1. Eu2Zn2As3 in C2/m, (10-1) surface: r2SCAN (remark: on (10−1), N next to Eu, H to As) final-state energy for NH3 dissociation onto adjacent sites (r2SCAN) 0.34 eV